tetragonal VCuSn2 (space group P4/nmm) | DFT-r2SCAN | states at the Fermi level: 0.46 per eV per atom
monoclinic Zr6AlGa2N3 (space group C2/m) | DFT-PBEsol | lowest optical phonon at the zone centre (negative if imaginary): 84.58 cm⁻¹
monoclinic YCuF5 (space group C2/c) | DFT-r2SCAN | elastic constant (C46): -7.5 GPa
Li4Cu3CrO8 (space group R-3m) | DFT-r2SCAN | nearest neighbours (Cr–O): 1.96 Å | nearest neighbours (Cu–O): 2.00 Å | nearest neighbours (Li–O): 2.10 Å
SrPtAs (space group P213) | r²SCAN+rVV10 | net magnetic moment: 0.00 μB per atom
Bi2CuPtO6 (space group P21/c) | DFT-r2SCAN | bulk over shear modulus: 2.13 | longitudinal sound speed: 3.62 km/s | transverse sound speed: 1.94 km/s | mean sound speed: 2.17 km/s | Debye temperature: 274 K | minimum lattice thermal conductivity: 0.75 W/(m K)
TiWO5 (space group P4/n) | r²SCAN+U | volume: 13.2 Å³ per atom
rutile NiF2 (space group P42/mnm) | PBEsol+U | highest polar longitudinal frequency: 539 cm-1